DFT-PBEsol predicts that LuYNi4Si4 (space group C2/m) has a cell volume V (Z = 2) of 286.7 Å³.
MACE-MPA-0 (machine-learned potential) gives CaVZnF6 (space group P312) a cell volume V of 125.0 Å³ and a number of formula units Z of 1.
r2SCAN+rVV10 gives YCu2Te3 (space group C2/m) a cell volume V (24 atoms) of 643.4 Å³.
DFT-PBEsol predicts that Sc2C (space group I41/amd) has a cell volume V (Z = 4) of 201.8 Å³.
DFT-PBEsol gives Fe3Pt2Pd (space group P4/mmm) a cell volume V of 80.12 Å³ and a number of formula units Z of 1.
PBE+D3(BJ) gives ReSeTe (space group P-3m1) a cell volume V (6 atoms) of 127.8 Å³.
PBE+U predicts that Rb2Mn2Ge2O7 (space group P-31m) has a cell volume V (Z = 1) of 182.9 Å³.
DFT (LDA) gives CdHg3Se4 (space group I-42m) a cell volume V (16 atoms) of 447.7 Å³.